First-principles data

ordered Hg<sub>0.25</sub>Zn<sub>0.75</sub>S (P-43m), P-42m atomic arrangement / DFT (PBEsol) / energy relative to the P-43m ordering: -0.001 meV/atom